Simulation summary

## monoclinic ThNa2K2Se4 in C2/m
r2SCAN+rVV10 results
absolute value of the nuclear quadrupole coupling constant of sodium: 1.71 MHz
highest nuclear quadrupole resonance frequency of sodium: 0.965 MHz
thorium electric field gradient (Vzz): 17.1 ×10²¹ V/m²
η of the EFG at Th: 0.74
absolute value of the nuclear quadrupole coupling constant of thorium: 1284 MHz
highest nuclear quadrupole resonance frequency of thorium: 354 MHz